Simulation summary

r²SCAN+U predicts that CaCu3MnRu3O12 (R-3) has a spin polarisation at Fermi level of 100 %.